First-principles data

ordered LiTa$_{0.75}$Nb$_{0.25}$O$_3$ in R3, positive charge carriers (holes); HSE06 + SOC; thermopower at 600 K for a doping level of 1e+18 cm⁻³: 829 uV/K; thermopower at 600 K for a doping level of 1e+19 cm⁻³: 631 uV/K; thermopower at 600 K for a doping level of 1e+20 cm⁻³: 433 uV/K; thermopower at 600 K for a doping level of 1e+21 cm⁻³: 244 uV/K
ordered Ga$_{1.5}$Al$_{0.5}$O$_3$ in R-3, positive charge carriers (holes); r²SCAN + SOC; thermopower at 600 K for a doping level of 1e+18 cm⁻³: 820 uV/K; thermopower at 600 K for a doping level of 1e+19 cm⁻³: 621 uV/K; thermopower at 600 K for a doping level of 1e+20 cm⁻³: 423 uV/K; thermopower at 600 K for a doping level of 1e+21 cm⁻³: 230 uV/K
magnesium scandium sulfide thiospinel, electrons in the conduction band; r²SCAN + SOC; thermopower at 600 K for a doping level of 1e+18 cm⁻³: -602 uV/K; thermopower at 600 K for a doping level of 1e+19 cm⁻³: -407 uV/K; thermopower at 600 K for a doping level of 1e+20 cm⁻³: -231 uV/K; thermopower at 600 K for a doping level of 1e+21 cm⁻³: -96 uV/K
Sb2AsSe2 in C2/m, holes; HSE06 + SOC; thermopower at 600 K for a doping level of 1e+18 cm⁻³: 21 uV/K; thermopower at 600 K for a doping level of 1e+19 cm⁻³: 249 uV/K; thermopower at 600 K for a doping level of 1e+20 cm⁻³: 125 uV/K; thermopower at 600 K for a doping level of 1e+21 cm⁻³: 49 uV/K